Q: What does r²SCAN+rVV10 give for Rb2HgNpCl6 (R-3, rhombohedral)?
A: The magnetization is 0.10 T.